Task: estimate the HSE06 result for the (1 0 0) face of Sc2Mn2Ga2C [C2/m] (13.0 Å slab).
Answer: calculated VBM–CBM gap 0.00 eV

Q: What does HSE06 give for Cu2CdHfSe2Te2 [Fmm2] (biaxially strained by +1% in the (001) plane, cell otherwise fixed)?
A: The calculated VBM–CBM gap is 1.58 eV.